Computed values

* delafossite copper indium oxide (R-3m): revTPSS formation energy -1.08 eV/atom
* InCmS3 (Pmc21): DFT-r2SCAN electron mass (along a) 0.42 m_e, electron mass (along c) 1.3 m_e, electron mass (along b) 1.5 m_e
* CaSnN2 (calcium tin nitride) (I-42d): DFT-r2SCAN lowest optical phonon at the zone centre (negative if imaginary) 155.1 cm⁻¹, mean electronic relative permittivity 5.758, long-wavelength refractive index (mean over directions) 2.400
* Sr2AcYO4I2 (Amm2): revTPSS (remark: doubtful) hole mass (harmonic mean over directions) 1.804 m_e
* Fe6Ge2P (P-62m): DFT-r2SCAN colour CIELAB (L*) 81, colour CIELAB (a*) -1, colour CIELAB (b*) 7, colour CIELAB (C*) 7
* film of platinum(110) [Fm-3m] on Ti5Si4(101) [P4_12_12]: r2SCAN+rVV10 work of separation 5.71 J/m², shortest distance across 2.29 Å, contact potential 1.05 eV
* NpSb (neptunium monoantimonide) (Fm-3m), 121Sb Mössbauer spectrum: r2SCAN+rVV10 isomer shift against InSb (Sb) 1.29 mm/s
* Te (tellurium) (R-3), substitutional O atom: r2SCAN+rVV10 with HSE06 band edges (remark: further charges may be stable) transition level above valence band (0/-2) 0.56 eV, transition level below conduction band (0/-2) 0.33 eV
* half-Heusler ScNiSb (F-43m): HSE06+SOC undoped conductivity over relaxation time (300 K) 0.0043 ×10¹⁸ per Ω m s, undoped conductivity over relaxation time (600 K) 0.36 ×10¹⁸ per Ω m s, undoped conductivity over relaxation time (900 K) 2.0 ×10¹⁸ per Ω m s
* PdSe2O5 (C2/c): r2SCAN+rVV10 distance to the next valence band 0.27 eV
* amorphous Si-Al-B-O (cation ratio Si:Al:B = 52:25:23): DFT-r2SCAN (remark: a learned potential made the glass) static dielectric constant 4.340
* K6WAs4 (P63mc): r2SCAN+rVV10 electrons per atom (filled shells, K 3p) 6.0, band centre from the valence band top (filled shells, K 3p) -14.39 eV, electrons per atom (filled shells, W 5d) 4.8, band centre from the valence band top (filled shells, W 5d) -2.16 eV, electrons per atom (filled shells, As 4s) 1.7, band centre from the valence band top (filled shells, As 4s) -9.50 eV
* Fr2NpI6 (francium neptunium iodide) (Fm-3m): r2SCAN+rVV10 energy above hull 0.0 meV/atom, density 5.76 g/cm³, formation energy with spin-orbit coupling -1.479 eV/atom
* GdV6Sn6 intermetallic (P6/mmm): DFT-r2SCAN rms displacement along one axis at 0 K (Gd) 0.034 Å, rms displacement along one axis at 0 K (V) 0.042 Å, rms displacement along one axis at 0 K (Sn) 0.035 Å
* UOIBr2 (C2/m): r2SCAN+rVV10 electrons per atom (filled shells, U 6d) 1.9, band centre from the valence band top (filled shells, U 6d) -3.81 eV, electrons per atom (filled shells, U 5f) 2.7, band centre from the valence band top (filled shells, U 5f) -1.53 eV, electrons per atom (filled shells, O 2p) 4.5, band centre from the valence band top (filled shells, O 2p) -4.49 eV
* La2YO3 (lanthanum yttrium oxide) (P-3m1): DFT-r2SCAN bulk modulus 135 GPa
* BaCuSn4 intermetallic (Cmcm): DFT-r2SCAN states at the Fermi level per eV per atom of its element (Ba 5d) 0.34, states at the Fermi level per eV per atom of its element (Cu 3d) 0.089, states at the Fermi level per eV per atom of its element (Sn 5s) 0.073, states at the Fermi level per eV per atom of its element (Sn 5p) 0.40
* ScTiAl intermetallic (P6_3/mmc): DFT-r2SCAN absorption of a small sphere in water (400 to 700 nm) 18 μm²/μm³, absorption of a small sphere in water (700 to 1350 nm) 4.2 μm²/μm³
* R-3 NaBiO3(0001) on F-43m AlAs(110): r2SCAN+rVV10 with HSE06 band edges valence offset (film less substrate) -2.19 eV, conduction offset (film less substrate) -1.54 eV
* Cu3Hf3S8 (R-3m): DFT-r2SCAN hydrostatic bulk modulus 87.5 GPa
* FeCoNi4 intermetallic (P2_1/m): EAM (force field) lowest optical phonon at the zone centre (negative if imaginary) 111.7 cm⁻¹
* Sc2(SeO3)3 (P63/m): DFT-r2SCAN energy above hull 0.0 meV/atom, cohesive energy 4.88 eV/atom, density 3.51 g/cm³
* Mg5CoNi2O8 (magnesium cobalt nickel oxide) (P4/mmm): r2SCAN+rVV10 (remark: not the ground state) formation energy -2.32 eV/atom
* CaGa2As2 (calcium gallium arsenide) (P6_3/mmc), holes: HSE06+SOC highest power factor over relaxation time (600 K) 6.1 ×10¹⁰ W/(m K² s), highest power factor over relaxation time (900 K) 11 ×10¹⁰ W/(m K² s)